Calculated properties

Q: What does r2SCAN+rVV10 give for rhombohedral ordered GeTe0.25Se0.75 (R3m)?
A: The in-plane (ab) electron effective mass is 0.31 m_e and the electron effective mass m_e* along the c direction is 0.16 m_e.

Task: estimate the r2SCAN+rVV10 result for monoclinic Al2 Ba1 S6 Sn1 (C2/c).
Answer: electron m* at 13° relative to the a axis 0.27 m_e and effective mass of electrons in the plane perpendicular to that direction 0.52 m_e

Task: estimate the DFT (r2SCAN) result for orthorhombic Bi2 O6 Te1 (Cmce).
Answer: electron effective mass m_e* along the a direction 0.49 m_e, electron effective mass m_e* along the c direction 0.52 m_e and electron effective mass along b 0.53 m_e

Q: What does r2SCAN+U give for hexagonal Ba1 Fe2 O4 (P6322)?
A: The in-plane (ab) electron effective mass is 24 m_e and the electron effective mass m_e* along the c direction is 6.0 m_e.

Q: What does r2SCAN+rVV10 give for monoclinic C16H9ClF3N3O2 (Pc)?
A: The electron effective mass m_e* along the c direction is 7.1 m_e and the electron effective mass along b is 9.6 m_e.

Q: What does DFT (r2SCAN) give for orthorhombic O3 Pb1 Zr1 (Pbam)?
A: The electron effective mass m_e* along the c direction is 0.28 m_e, the electron effective mass along b is 0.42 m_e and the electron effective mass m_e* along the a direction is 0.66 m_e.

Task: estimate the DFT (r2SCAN) result for orthorhombic Ca1 H2 La1 P1 (Cmcm).
Answer: electron effective mass m_e* along the c direction 0.25 m_e, electron effective mass m_e* along the a direction 0.45 m_e and electron effective mass along b 1.0 m_e

Task: estimate the DFT (r2SCAN) result for Na3SmTb2S6 (C2/m).
Answer: electron effective mass m_e* along the a direction 0.49 m_e, electron effective mass along b 0.49 m_e and out-of-plane (⊥ ab) electron effective mass m* 0.71 m_e